Simulation summary

r²SCAN+SOC run on orthorhombic TiVW2N4 (Amm2) finished: cell volume V = 153.4 Å³, number of atoms in the cell = 16
r²SCAN+rVV10 run on tetragonal Ta2Ni7Te (I4mm) finished: cell volume V (Z = 4) = 545.2 Å³